formula; symmetry; theory; spectral extent of optical hyperbolicity [eV]; ⟨ε2^inter⟩ (800–2500 nm)
Ba₂CuIn₇; P-4m2; r2SCAN; 0.00; 27
Ba3Pt2Zn4; C2/m; r2SCAN; 0.00; 26
Sc₂ZrAg; P4/mmm; r2SCAN; 0.00; 34
Mg₃Ag₂Al₄; C2/m; r2SCAN; 0.00; 78
Y₆C₂NSe₃; C2/m; r2SCAN; 0.10; 0.16
BaCa2Mg2; P4/mbm; r2SCAN; 0.00; 33
MoNiIr; Imm2; r2SCAN; 0.00; 50
Y₂PtGa; P2₁/m; r2SCAN; 0.00; 38